According to r²SCAN, Hf2In2N (space group P-6m2, hexagonal) has a unit cell volume of 187.5 Å³ and a number of formula units Z of 2.

According to r²SCAN, Pt2AgZn3 (space group P4/mmm) has a unit cell volume of 87.96 Å³ and a number of atoms in the cell of 6.

According to PBEsol, Ta2CrMn (space group Fm-3m) has a unit cell volume of 225.6 Å³ and a number of formula units Z of 4.

At the HSE06 level, BaCrO7P2 (space group P-1, triclinic) shows a unit cell volume (Z = 2) of 294.5 Å³ and a volume per atom of 13.39 Å³.

At the PBE level, O8PbSn3 (space group Cmmm, orthorhombic) shows a unit cell volume of 314.3 Å³, a number of atoms in the cell of 24 and a volume per atom of 13.09 Å³.

At the LDA level, Cr5MgSe8 (space group F-43m, cubic) shows a unit cell volume of 1125 Å³ and a number of formula units Z of 4.

At the OFR2 level, N2SrZr (space group I-42d, tetragonal) shows a unit cell volume (Z = 4) of 280.8 Å³.

At the LDA level, NbNi (space group Pm-3m, cubic) shows a unit cell volume (2 atoms) of 27.49 Å³.